DFT results

Within r²SCANh, orthorhombic NbKO<sub>2</sub>F<sub>2</sub> (Pbcm, #57) is found to have a cell volume V (24 atoms) of 371.5 Å³ and a volume per atom of 15.48 Å³.
Within MACE-MPA-0 (machine-learned potential), orthorhombic Ni<sub>2</sub>V<sub>4</sub>P<sub>3</sub> (Amm2, #38) is found to have a volume of the conventional unit cell (18 atoms) of 214.5 Å³.
tetragonal ordered Hg<sub>0.25</sub>Mg<sub>0.75</sub>O (P-4m2, #115) was studied in r²SCAN+rVV10, where its cell volume equals 104.1 Å³ and its number of atoms in the cell equals 8.
rhombohedral ZrLa<sub>2</sub>CaO<sub>6</sub> (R3, #146) was studied in PBEsol, where its unit cell volume (hexagonal axes) equals 441.7 Å³ and its number of atoms in the cell equals 30.
Within r2SCAN, orthorhombic Ru<sub>5</sub>Sc<sub>6</sub> (Immm, #71) is found to have a unit cell volume of 389.2 Å³ and a number of formula units Z of 2.
Within r2SCAN, triclinic AgLi<sub>2</sub>P<sub>4</sub>O<sub>12</sub> (P-1, #2) is found to have a unit cell volume of 235.6 Å³, a number of atoms in the cell of 19 and a volume per atom of 12.40 Å³.
monoclinic Th<sub>5</sub>As<sub>4</sub>Te (C2/m, #12) was studied in r²SCAN+rVV10, where its cell volume V equals 554.4 Å³ and its number of formula units Z equals 2.
Within r2SCAN, rhombohedral Al<sub>3</sub>C (R-3m, #166) is found to have a volume of the conventional unit cell (hexagonal axes, Z = 3) of 160.1 Å³ and a volume per atom of 13.34 Å³.
tetragonal BaLi<sub>2</sub>Se<sub>2</sub> (I4/mmm, #139) was studied in PBEsol, where its volume of the conventional unit cell (10 atoms) equals 222.8 Å³ and its volume per atom equals 22.28 Å³.
Within r2SCAN, NaAlSnTe2Se2 (C2) is found to have a cell volume of 467.5 Å³ and a number of atoms in the cell of 14.
orthorhombic Ni<sub>3</sub>La<sub>3</sub>Si<sub>7</sub> (Amm2, #38) was studied in r2SCAN, where its conventional cell volume (Z = 2) equals 456.3 Å³ and its volume per atom equals 17.55 Å³.
MoRh (Pmma) was studied in HSE06, where its cell volume equals 170.8 Å³, its number of atoms in the cell equals 12 and its volume per atom equals 14.23 Å³.
Within revPBE, galena (PbS) (Fm-3m) is found to have a cell volume V (8 atoms) of 222.7 Å³ and a volume per atom of 27.84 Å³.
tetragonal SnIr<sub>2</sub>B<sub>2</sub> (I4/mmm, #139) was studied in PBEsol, where its volume of the conventional unit cell equals 127.7 Å³, its number of atoms in the cell equals 10 and its volume per atom equals 12.77 Å³.
tetragonal PbGe<sub>4</sub>S<sub>5</sub> (I4/mmm, #139) was studied in PBEsol, where its cell volume (20 atoms) equals 415.3 Å³.
hexagonal titanium dioxide (P6<sub>3</sub>/mmc, #194) was studied in rigid-ion Morse (force field), where its cell volume V (12 atoms) equals 279.3 Å³.
Within SevenNet-0 (machine-learned potential), rhombohedral Zn<sub>4</sub>Mg<sub>4</sub>S<sub>5</sub>Se<sub>3</sub> (R3m, #160) is found to have a unit cell volume (hexagonal axes) of 1102 Å³, a number of formula units Z of 3 and a volume per atom of 22.97 Å³.
orthorhombic ordered K<sub>0.5</sub>Na<sub>0.5</sub>NiF<sub>3</sub> (Pmn2<sub>1</sub>, #31) was studied in r2SCAN, where its conventional cell volume equals 243.4 Å³ and its number of atoms in the cell equals 20.
Within PBEsol, monoclinic SnGe<sub>5</sub>Se<sub>3</sub>Te<sub>2</sub>S (Cm, #8) is found to have a conventional cell volume (24 atoms) of 566.3 Å³.
monoclinic Zn<sub>4</sub>Rh<sub>4</sub>MgLi<sub>3</sub> (Cm, #8) was studied in PBEsol, where its unit cell volume equals 318.0 Å³ and its number of formula units Z equals 2.
monoclinic SnCSi (Cm, #8) was studied in LDA, where its cell volume equals 192.9 Å³ and its number of formula units Z equals 4.
tetragonal NiBeO<sub>2</sub> (P4<sub>2</sub>/mmc, #131) was studied in r2SCAN, where its volume of the conventional unit cell (Z = 2) equals 65.76 Å³ and its volume per atom equals 8.220 Å³.
rutile SnO2 (P42/mnm) was studied in LDA, where its cell volume V equals 73.13 Å³ and its number of atoms in the cell equals 6.
Within r²SCAN+rVV10, zinc-blende BP (F-43m) is found to have a cell volume V (8 atoms) of 93.04 Å³ and a volume per atom of 11.63 Å³.